Computed values

At the HSE06 hybrid DFT level, the Hg vacancy in tetragonal Hg₄BeSe₅ in I-4 (remark: further charges may be stable) shows a transition level above valence band (+2/0) of 0.26 eV, a transition level below conduction band (+2/0) of 0.36 eV, a transition level above valence band (0/-2) of 0.45 eV and a transition level below conduction band (0/-2) of 0.17 eV. According to r2SCAN+rVV10 with HSE06 band edges, Cu on In's site in CuInGeSe4 in I-4 (remark: further charges may be stable) has a transition level above valence band (-1/-2) of 1.13 eV and a transition level below conduction band (-1/-2) of 0.61 eV. At the HSE06 hybrid DFT level, a Tb-on-Cu antisite in hexagonal Tb₃CuSiSe₇ in P6₃ (remark: 4f levels left out) shows a transition level above valence band (+2/+1) of 2.05 eV and a transition level below conduction band (+2/+1) of 0.31 eV. According to HSE06 hybrid DFT, substitutional Au next to substitutional Bi in silicon-I (remark: at or just beyond a band edge in HSE06) has a transition level above valence band (+2/+1) of -0.06 eV, a transition level below conduction band (+2/+1) of 1.20 eV, a transition level above valence band (-1/-2) of 1.14 eV and a transition level below conduction band (-1/-2) of 0.00 eV. At the HSE06 hybrid DFT level, a Na-on-Sm antisite in rhombohedral NaSmSe₂ in R-3m (remark: further charges may be stable; 4f levels left out) shows a transition level above valence band (0/-2) of 0.53 eV and a transition level below conduction band (0/-2) of 2.01 eV. At the r2SCAN with HSE06 band edges level, N substituting for Se in pyrite-type iron diselenide shows a transition level above valence band (0/-1) of 1.57 eV and a transition level below conduction band (0/-1) of 0.01 eV. At the r2SCAN with HSE06 band edges level, F substituting for O in trigonal MgGeTeO₆ in P-31c shows a transition level above valence band (+1/0) of 3.73 eV, a transition level below conduction band (+1/0) of 1.00 eV, a transition level above valence band (0/-1) of 3.88 eV and a transition level below conduction band (0/-1) of 0.85 eV. At the r2SCAN with HSE06 band edges level, Cl substituting for O in alpha-silver aluminum oxide (remark: further charges may be stable) shows a transition level above valence band (+1/0) of 2.73 eV and a transition level below conduction band (+1/0) of 0.07 eV. At the r2SCAN with HSE06 band edges level, Cl substituting for O in orthorhombic barium metaniobate in Pbam (4h position, fractional coordinates 0.2, 0.54, 0.5) (remark: further charges may be stable) shows a transition level above valence band (+1/0) of 3.59 eV. At the r2SCAN meta-GGA level, N substituting for O next to interstitial H in bixbyite indium(III) oxide in Ia-3 shows a transition level above valence band (+3/0) of 0.28 eV. At the r2SCAN+rVV10 with HSE06 band edges level, an In-on-Cu antisite in tetragonal ordered CuIn₀.₅Al₀.₅Te₂ in I-4 (2c position, (x, y, z) = (0, 0.5, 0.25)) (remark: further charges may be stable) shows a transition level above valence band (+2/0) of 0.86 eV, a transition level below conduction band (+2/0) of 0.69 eV, a transition level above valence band (0/-2) of 1.54 eV and a transition level below conduction band (0/-2) of 0.00 eV. At the HSE06 hybrid DFT level, Ga on Sb's site in orthorhombic Sb2Se3 in Pnma (site 4c at 0.36 0.25 0.96) (remark: further charges may be stable) shows a transition level above valence band (0/-2) of 1.28 eV and a transition level below conduction band (0/-2) of 0.17 eV.